Q: What does r2SCAN meta-GGA give for Sr3Ga3N5 (P-1)?
A: The cell volume is 337.7 Å³ and the number of formula units Z is 2.

Task: estimate the DFT (PBEsol) result for AlB2-type HfB2 (P6/mmm).
Answer: cell volume (Z = 1) 29.27 Å³ and volume per atom 9.755 Å³

Q: What does DFT (PBEsol) give for SrB6 (Pm-3m)?
A: The cell volume (7 atoms) is 72.81 Å³.

Task: estimate the r2SCAN+rVV10 result for Na$_{2}$Hg$_{2}$CdS$_{4}$ (No. 60).
Answer: cell volume 819.4 Å³, number of formula units Z 4 and volume per atom 22.76 Å³

Task: estimate the HSE06+D3(BJ) result for C$_{18}$H$_{10}$Br$_{2}$O$_{2}$S$_{2}$ (No. 14).
Answer: cell volume (68 atoms) 794.1 Å³

Task: estimate the r2SCAN meta-GGA result for ScTi2Zn3 (P4/mmm).
Answer: cell volume 98.16 Å³ and number of atoms in the cell 6

Task: estimate the r2SCAN+rVV10 result for Ba$_{2}$TeSe$_{3}$ (No. 4).
Answer: cell volume (12 atoms) 417.1 Å³

Task: estimate the SevenNet-0 (machine-learned potential) result for Sc$_{2}$InN$_{3}$ (No. 12).
Answer: cell volume 285.8 Å³ and number of atoms in the cell 24

Q: What does MACE-MPA-0 (machine-learned potential) give for Nb$_{5}$Ni (No. 65)?
A: The cell volume (Z = 2) is 204.1 Å³.

Task: estimate the MACE-MPA-0 (machine-learned potential) result for Pt4Na7Sb (R3).
Answer: cell volume (hexagonal axes) 956.0 Å³ and number of atoms in the cell 36

Q: What does DFT (PBEsol) give for Ca$_{4}$AlGa$_{3}$As$_{4}$O$_{4}$ (No. 8)?
A: The cell volume is 592.4 Å³ and the number of formula units Z is 2.

Task: estimate the PET-OMAD-S (machine-learned potential) result for Cd$_{3}$HgTe$_{4}$ (No. 156).
Answer: cell volume 549.7 Å³ and number of atoms in the cell 16

Q: What does SCAN give for monoclinic zirconia?
A: The cell volume is 141.5 Å³, the number of atoms in the cell is 12 and the volume per atom is 11.79 Å³.

Task: estimate the HSE06 hybrid DFT result for FeCoNiZnN (No. 47).
Answer: cell volume (5 atoms) 54.71 Å³

Q: What does r2SCAN meta-GGA give for Hg6TeSSe4 (Cm)?
A: The cell volume is 720.6 Å³ and the number of atoms in the cell is 24.

Task: estimate the r2SCAN meta-GGA result for CuAl3SiAs4Se (P1).
Answer: cell volume 219.1 Å³ and number of atoms in the cell 10

Task: estimate the DFT (PBEsol) result for WC-type chromium monocarbide (No. 187).
Answer: cell volume (2 atoms) 16.09 Å³

Task: estimate the r2SCAN meta-GGA result for KPbO(BO$_{3}$) (No. 11).
Answer: cell volume (14 atoms) 204.8 Å³

Q: What does HSE06 hybrid DFT give for Zr$_{3}$Li$_{3}$Cu$_{2}$ (No. 189)?
A: The cell volume (Z = 1) is 149.5 Å³.

Task: estimate the r2SCAN meta-GGA result for InMo (P4/nmm).
Answer: cell volume 75.32 Å³ and number of formula units Z 2

Q: What does r2SCAN meta-GGA give for MnAg$_{3}$ (No. 129)?
A: The cell volume is 134.5 Å³, the number of atoms in the cell is 8 and the volume per atom is 16.81 Å³.

Q: What does mBEEF give for ScAgTe$_{2}$ (No. 160)?
A: The cell volume (hexagonal axes, Z = 3) is 351.9 Å³.

Task: estimate the rVV10 result for InSnSe$_{3}$ (No. 162).
Answer: cell volume 288.7 Å³ and number of formula units Z 2

Q: What does GFN1-xTB (tight binding) give for SnGe7 (R3m)?
A: The cell volume (hexagonal axes, 24 atoms) is 606.4 Å³ and the volume per atom is 25.26 Å³.